DFT results

At the r2SCAN meta-GGA level, monoclinic VNaO$_{2}$F$_{2}$ [P2$_{1}$, #4] (remark: signs depend on the cell's orientation) shows a piezo coefficient d34 of 6.2 pC/N and a piezo coefficient d36 of -0.2 pC/N.
At the r2SCAN meta-GGA level, Ge3Si13 [P1] (remark: signs depend on the cell's orientation) shows a piezo coefficient d31 of 0.0 pC/N, a piezo coefficient d32 of 0.0 pC/N, a piezo coefficient d33 of 0.0 pC/N, a piezo coefficient d34 of 0.0 pC/N, a piezo coefficient d35 of 0.0 pC/N and a piezo coefficient d36 of 0.0 pC/N.
According to r²SCAN+rVV10 and r²SCAN, triclinic BGGSe [P1, #1] (remark: signs depend on the cell's orientation) has a piezo coefficient d11 of -3.5 pC/N, a piezo coefficient d12 of 1.8 pC/N, a piezo coefficient d13 of 2.8 pC/N, a piezo coefficient d14 of -2.0 pC/N, a piezo coefficient d15 of -35.0 pC/N and a piezo coefficient d16 of 5.8 pC/N.
According to r2SCAN meta-GGA, monoclinic Y$_{3}$LaO$_{6}$ [C2, #5] (remark: signs depend on the cell's orientation) has a piezo coefficient d14 of -0.1 pC/N, a piezo coefficient d16 of -1.9 pC/N, a piezo coefficient d21 of -0.9 pC/N, a piezo coefficient d22 of -0.3 pC/N, a piezo coefficient d23 of 0.3 pC/N and a piezo coefficient d25 of 0.3 pC/N.
According to r2SCAN meta-GGA, tetragonal GaCuGeS$_{4}$ [I$\bar{4}$, #82] (remark: signs depend on the cell's orientation) has a piezo coefficient d14 of 2.1 pC/N, a piezo coefficient d15 of 1.8 pC/N, a piezo coefficient d31 of 0.2 pC/N and a piezo coefficient d36 of 2.6 pC/N.
At the r²SCAN+rVV10 and r²SCAN level, CuAu-I ordered GaInAs$_{2}$ [P$\bar{4}$m2, #115] (remark: signs depend on the cell's orientation) shows a piezo coefficient d15 of 3.0 pC/N and a piezo coefficient d31 of 1.9 pC/N.
According to PBEsol+U, monoclinic Nb$_{3}$O$_{5}$ [Cc, #9] (remark: signs depend on the cell's orientation) has a piezo coefficient d11 of -0.5 pC/N, a piezo coefficient d12 of -0.2 pC/N, a piezo coefficient d13 of 1.6 pC/N, a piezo coefficient d15 of 6.3 pC/N, a piezo coefficient d24 of 12.8 pC/N and a piezo coefficient d26 of 2.2 pC/N.
According to r²SCAN+rVV10 and r²SCAN, monoclinic AsS$_{2}$ [P2$_{1}$, #4] (remark: signs depend on the cell's orientation) has a piezo coefficient d34 of 2.4 pC/N and a piezo coefficient d36 of -0.2 pC/N.
According to r2SCAN meta-GGA, rhombohedral Nb$_{3}$SbP$_{6}$O$_{24}$ [R3, #146] (remark: signs depend on the cell's orientation) has a piezo coefficient d11 of 4.0 pC/N, a piezo coefficient d14 of 2.5 pC/N, a piezo coefficient d15 of 3.2 pC/N, a piezo coefficient d22 of -8.0 pC/N, a piezo coefficient d31 of -2.0 pC/N and a piezo coefficient d33 of 2.4 pC/N.
At the r2SCAN meta-GGA level, monoclinic Y$_{13}$La$_{3}$O$_{24}$ [C2, #5] (remark: signs depend on the cell's orientation) shows a piezo coefficient d34 of 0.7 pC/N and a piezo coefficient d36 of 0.0 pC/N.
At the r2SCAN meta-GGA level, AuSiAs [C2] (remark: signs depend on the cell's orientation) shows a piezo coefficient d34 of 1.9 pC/N and a piezo coefficient d36 of -10.8 pC/N.
At the r2SCAN meta-GGA level, hexagonal PdBaO$_{3}$ [P6$_{3}$mc, #186] (remark: signs depend on the cell's orientation) shows a piezo coefficient d15 of 29.3 pC/N, a piezo coefficient d31 of 4.6 pC/N and a piezo coefficient d33 of 8.9 pC/N.
At the r2SCAN meta-GGA level, monoclinic SnTiO$_{4}$ [Cm, #8] (remark: signs depend on the cell's orientation) shows a piezo coefficient d11 of -2.8 pC/N, a piezo coefficient d12 of 0.9 pC/N, a piezo coefficient d13 of -0.1 pC/N, a piezo coefficient d15 of 3.0 pC/N, a piezo coefficient d24 of 0.5 pC/N and a piezo coefficient d26 of -4.0 pC/N.
According to r²SCAN+rVV10 and r²SCAN, defect stannite ZnIn2Se4 [I-42m] (remark: signs depend on the cell's orientation) has a piezo coefficient d14 of -8.0 pC/N and a piezo coefficient d36 of -7.3 pC/N.
According to r2SCAN meta-GGA, ferroelectric RbH2PO4 [Fdd2] (remark: signs depend on the cell's orientation) has a piezo coefficient d15 of 0.4 pC/N, a piezo coefficient d24 of 0.6 pC/N, a piezo coefficient d31 of 2.5 pC/N, a piezo coefficient d32 of 1.1 pC/N and a piezo coefficient d33 of -2.0 pC/N.
According to r2SCAN meta-GGA, orthorhombic ZnMg$_{2}$Se$_{2}$S [Cmc2$_{1}$, #36] (remark: signs depend on the cell's orientation) has a piezo coefficient d15 of 6.5 pC/N, a piezo coefficient d24 of 6.2 pC/N, a piezo coefficient d31 of 3.8 pC/N, a piezo coefficient d32 of 4.0 pC/N and a piezo coefficient d33 of -8.3 pC/N.